Calculated properties

Within r2SCAN+D4, the ordered MgSe0.5Te0.5 (110) surface (I-42d) (4.4-Å-thick slab) is found to have a surface ionisation energy of 6.41 eV.